DFT results

compound, space group, functional, remark, result
rhombohedral Co3Ge3NiSi, "R3, #146", r2SCAN+rVV10, -, density of electronic states g(E) within roughly 0.2 eV on either side of the Fermi level 0.411 states/eV per atom
orthorhombic CoMnRhSn, "Pmmm, #47", r2SCAN meta-GGA, doubtful: it relaxed to a cell whose proportions differ from the given one's by over 8%, density of electronic states g(E) within roughly 0.2 eV on either side of the Fermi level 0.425 states/eV per atom; ⟨vF⟩ 3.804 10⁵ m/s; spin polarization P close to the Fermi level 21.72 %; Hill shear modulus 69.94 GPa; Young's modulus (Voigt–Reuss–Hill average) 182.4 GPa; highest spin moment of any atom 3.887 Bohr magnetons